DFT results

G0W0 from HSE06 gives CdCr2S4 thiospinel (structure from r2SCAN relaxation) a calculated band gap E_g of 2.48 eV. In the lab, it shows an optical gap of 1.6 eV (spinel, 298 K). r2SCAN+D3(BJ) gives a niobium-for-tantalum substitution (site 1 of 3) in 4Ha-TaSe2 (1 of 12 replaced) a substitution energy E_sub of -0.18 eV. r2SCAN predicts that Cd2HgZnTe4 (P3m1) ([0001], [11-20] shear strain component = +4.5%) has a lowest Γ-point phonon frequency excluding acoustic modes (imaginary reported as negative) of 19.04 1/cm. r2SCAN+rVV10 predicts that Li2CaSiO4 (I-42m) has an E_f of -2.95 eV atom⁻¹. HSE06 gives Rb2SCl4 (I4/mmm) a calculated band gap E_g of 3.49 eV. HSE06 predicts that Ba2SrU3N8 (R3m) has a calculated band gap E_g of 2.33 eV. LDA predicts that the Fe2Al(0001) surface (P-3m1) (12.7 Å thick film) has a calculated band gap E_g of 0.00 eV. r2SCAN+U gives BaCe2O4 (Pnma) an E_f of -3.55 eV atom⁻¹.